TaNb2Mo3 [Pmma], (001) surface, 9.6 Å film | r2SCAN | electronic density of states near the Fermi level (within about 0.2 eV): 1.171 states/eV per atom
LiCu3 [Pm-3m] | SevenNet-0 (machine-learned potential) | lowest zone-center optical phonon frequency (negative if imaginary): 170.2 cm⁻¹
CdZn2AsI3 [Pm] | r²SCAN+rVV10 | conduction-band effective mass: 0.17 mₑ
SbP5O14 [Pnma], F substituting for O (F_{O}), Wyckoff 4c, x = 0.47, y = 0.25, z = 0.17 | DD-RSH-CAM (remark: further charges may be stable) | (-1/+1) level relative to the valence band maximum: 5.06 eV | (-1/+1) level's depth below the conduction band minimum: 3.24 eV
amorphous Al52Si31B17 oxide | r2SCAN (remark: a learned potential made the glass) | static relative permittivity: 5.940
PdPt15Cu4 [P4/mmm] | r2SCAN | ΔEf: -0.12 eV/atom
YTe5 [Cmcm] | r²SCAN+rVV10 | ħω_p (intraband, unscreened): 3.49 eV | minimum unscreened plasma energy over polarizations: 0.28 eV | energy of the lowest plasmon mode: 16.22 eV | plasmonic figure of merit −ε′/ε″ at 633 nm: 0.44 | solar absorptivity of the opaque material: 51 %
Sc3MgRu4 [Im-3m] | r2SCAN | ΔEf: -0.35 eV/atom
Bi5CuS8 [C2], valence-band holes | r²SCAN + SOC (remark: The undoped crystal's own electrons and holes change the coefficient by 10 μV/K or more up to 10²⁰ per cm³ at 300 K, up to 10²⁰ at 600 K and up to 10²¹ at 900 K, and the second set's often at heavier doping and lower temperature too. Those values, of which some even have their sign reversed, hang on the overlap, and on giving electrons and holes the same relaxation time. r2SCAN can close a real gap. HSE06 gives these bands a gap of 0.32 eV) | largest ratio of power factor to scattering time at 900 K with a thermopower of at least 100 μV/K in magnitude: 15 ×10¹⁰ W/(m K² s)
cubic K2SnCl6 [Fm-3m] | r²SCAN+rVV10 | conduction-band effective mass: 0.47 mₑ
CuMo3O10·H2O [Pnma] | r2SCAN | magnetization M: 0.00 Bohr magnetons per atom
MnGa2SeS3 [P1] | r2SCAN | mean Mn spin magnetic moment including the spin polarization it induces: 5 Bohr magnetons
Zr5CuAl2 [Pbam] | r2SCAN | 4d orbital population per Zr atom (occupied states): 3.1 | zirconium 4d band centre (filled states only, Fermi level at zero): -1.54 eV | 3d orbital population per Cu atom (occupied states): 9.7 | copper 3d band centre (filled states only, Fermi level at zero): -3.11 eV | 3p orbital population per Al atom (occupied states): 2.4 | aluminum 3p band centre (filled states only, Fermi level at zero): -2.16 eV
Y3N2 [R-3m] | r²SCAN+rVV10 | % change in a per 1% change in cell volume: 0.29 | % change in c per 1% change in cell volume: 0.42
Cs2Li2CeSe4 [C2/m] | r²SCAN+rVV10 | electron effective mass me* along the b direction: 20 mₑ
K3ScSb2O6 [P-3m1] | r2SCAN | potassium phonon band centre: 139 cm⁻¹ | scandium phonon band centre: 264 cm⁻¹ | antimony phonon band centre: 183 cm⁻¹ | oxygen phonon band centre: 370 cm⁻¹
Zn2SnTe2Se2 [P2] | PBEsol+U | cell volume per atom: 27.7 Å3/atom
Pd4Pt2Cu3 [C2/m] | r2SCAN | ħω_p (intraband, unscreened): 4.87 eV | minimum unscreened plasma energy over polarizations: 3.90 eV | plasmonic figure of merit −ε′/ε″ at 633 nm: 0.56 | solar absorptivity of the opaque material: 31 % | visible transmittance T_vis at a film thickness of 10 nm: 23 % | width of the energy range where the principal components of Re ε differ in sign: 0.00 eV
GeSiSe3 [C2/m], electron transport | HSE06 + SOC | absolute Seebeck coefficient S(T = 900 K) at doping level N = 1e+18 cm⁻³: -573 μV K⁻¹ | absolute Seebeck coefficient S(T = 900 K) at doping level N = 1e+19 cm⁻³: -376 μV K⁻¹ | absolute Seebeck coefficient S(T = 900 K) at doping level N = 1e+20 cm⁻³: -194 μV K⁻¹ | absolute Seebeck coefficient S(T = 900 K) at doping level N = 1e+21 cm⁻³: -98 μV K⁻¹
Na3U3TaN8 [R-3m] | r2SCAN | effective mass of electrons in the (001) plane: 14 mₑ
tetragonal BaO2(110)/hexagonal SrAs(10-10) stack | r²SCAN+rVV10 | work of separation per unit area: 0.78 J m⁻² | minimum distance across the interface d_min: 2.49 Å | potential step due to the interface dipole: -1.78 eV
SmCuP2 [I4/mmm], electron transport | HSE06 | absolute Seebeck coefficient S(T = 300 K) at doping level N = 1e+18 cm⁻³: 0 μV K⁻¹ | absolute Seebeck coefficient S(T = 300 K) at doping level N = 1e+19 cm⁻³: 0 μV K⁻¹ | absolute Seebeck coefficient S(T = 300 K) at doping level N = 1e+20 cm⁻³: 1 μV K⁻¹ | absolute Seebeck coefficient S(T = 300 K) at doping level N = 1e+21 cm⁻³: 3 μV K⁻¹
CuZn2GaS4 [I-42m] | r2SCAN | BTE-calculated LTC along the a axis at 300 K using r2SCAN: 15.76 W m⁻¹ K⁻¹ | κph(300 K) parallel to b from the Peierls–Boltzmann equation at the r²SCAN level: 15.76 W m⁻¹ K⁻¹ | r2SCAN BTE lattice thermal conductivity along c at 300 K: 16.61 W m⁻¹ K⁻¹ | Λ at κ_cum/κL = 0.5 (r2SCAN phonon BTE, 300 K): 303.9 nm | κL (avg., isotopically pure, 300 K, r2SCAN-BTE): 16.28 W m⁻¹ K⁻¹ | τ_4ph⁻¹/τ_tot⁻¹ for heat-carrying modes (r2SCAN-BTE, T = 300 K): 14.9 %
Ni3AgN [Pm-3m], -3% (001) biaxial strain | r²SCAN+rVV10 | magnetization M: 0.22 Bohr magnetons per atom